Computed values

Compound & Space group & Case & expt. & Functional & Computed band-gap energy [eV] \\
\hline
Ta-W-Al compound Ta5W4Al & P4/mmm & - & - & HSE06 hybrid DFT & 0.00 \\
lithium thallium manganese chloride (LiTl3Mn2Cl8) & P-3m1 & - & - & HSE06 hybrid DFT & 4.84 \\
Ta3Fe3Ni3Al2Ga & Imm2 & - & - & HSE06 hybrid DFT & 0.00 \\
zinc-blende beryllium sulfide & F-43m & -1% (111) biaxial strain & unstrained BeS (F-43m): band gap = 5.5 eV & DFT-LDA & 2.86 \\